[PET-MAD-S 1.6 (machine-learned potential)] ScBSe₃ [No. 167]: K_0 = 63 GPa
[BEEF-vdW] RaNiCl₆ [No. 166]: K_0 = 17 GPa
[SevenNet-0 (machine-learned potential)] Ba₃Sc₄O₉ [No. 166]: K_0 = 119 GPa
[r2SCAN] CuAgAu₄Zn₂ [No. 166]: K_0 = 135 GPa
[r²SCAN+U] BaCuO₂ [No. 141]: K_0 = 91 GPa; vs measured: BaCuO2 (Im-3m): bulk modulus = 114 GPa
[PBEsol] Ba₅SrO₆ [No. 12]: K_0 = 79 GPa
[PBEsol] HfZr₅GaBi₂ [No. 38]: K_0 = 113 GPa
[rVV10, Reuss's bound, as under hydrostatic pressure] BaZnF₄ [No. 36]: K_0 = 56 GPa
[r²SCAN+rVV10] SrMgAsF [No. 129]: K_0 = 55 GPa
[HSE06] RuPtAl₂ [No. 123]: K_0 = 224 GPa
[r2SCAN] WPd₂Pt₃ [No. 65]: K_0 = 256 GPa
[r²SCAN+U] Na₂TiCl₄ [No. 55]: K_0 = 29 GPa
[r²SCAN+rVV10] LiOH·H₂O [No. 12]: K_0 = 39 GPa
[r2SCAN] HfMoCu [No. 129]: K_0 = 176 GPa
[r²SCAN+rVV10] Zr₄SiTe₅ [No. 12]: K_0 = 57 GPa
[HSE06] W: K_0 = 332 GPa; vs measured: bulk modulus = 323 GPa (298 K)